Computed values

compound	symmetry	theory	result
tetragonal Rh$_4$NiRuAl$_6$	I4/mmm, #139	PET-OMat-S (machine-learned potential)	conventional cell volume (Z = 2) 318.5 Å³
K4BeP2	R-3m	SevenNet-l3i5 (machine-learned potential)	conventional cell volume (hexagonal axes) 677.2 Å³; number of formula units Z 3
trigonal ordered In$_{0.25}$Al$_{0.75}$As	P3m1, #156	GFN1-xTB (tight binding)	conventional cell volume (8 atoms) 182.0 Å³
cubic K$_2$NaUCl$_6$	Fm$\bar{3}$m, #225	SevenNet-0 (machine-learned potential)	conventional cell volume 1305 Å³; number of atoms in the cell 40; volume per atom 32.63 Å³
chalcopyrite AgInTe$_2$	-	r2SCAN	conventional cell volume 544.8 Å³; number of formula units Z 4; volume per atom 34.05 Å³
trigonal InGaAlP$_3$	P3m1, #156	rSCAN	conventional cell volume 132.3 Å³; number of formula units Z 1
hexagonal ZnTe	P6$_3$mc, #186	MACE-MPA-0 (machine-learned potential)	conventional cell volume (4 atoms) 119.7 Å³; volume per atom 29.93 Å³
pyrochlore Lu$_2$Hf$_2$O$_7$	-	r2SCAN+D3(BJ)	conventional cell volume 1105 Å³; number of formula units Z 8